C5H9N2O8Tm (C222_1, no. 20)
functional: r²SCAN+rVV10 shifted to the HSE06 gap
remark: 4f levels left out
direct absorption edge (α = 1 μm⁻¹): 6.42 eV
calculated energy difference ΔE (absorption onset minus band gap): 0.10 eV
direct absorption edge (α = 10 μm⁻¹): 6.78 eV
α_direct at λ = 589 nm: 0.00 per μm
ideal solar cell efficiency for a 0.5 μm thick absorber with direct absorption only: 0.0 %

W2Ni21B6 (Fm-3m, no. 225)
functional: r²SCAN
interband contribution to ε_2 at 0.5 eV: 84
interband contribution to ε_2 at 0.75 eV: 67
interband contribution to ε_2 at 1 eV: 40
interband contribution to ε_2 at 1.25 eV: 34
interband contribution to ε_2 at 1.5 eV: 33
interband contribution to ε_2 at 2 eV: 25

Ra2LuSbO6 (Fm-3m)
functional: r²SCAN shifted to the HSE06 gap
direct absorption edge (α = 10 μm⁻¹): 6.10 eV
α_direct at λ = 589 nm: 0.00 per μm
ideal solar cell efficiency for a 0.5 μm thick absorber with direct absorption only: 0.0 %

In4S2Te3Se (P1, no. 1), (010) in-plane biaxial strain of +2%, no out-of-plane cell relaxation
functional: HSE06
calculated E_g: 1.92 eV